Calculations on TaNbFe4 (F-43m) with r2SCAN yield a cell volume (24 atoms) of 324.7 Å³.

With r2SCAN+SOC, we obtain for BaZn2PtAu (I4mm) a cell volume V of 217.4 Å³ and a number of atoms in the cell of 10.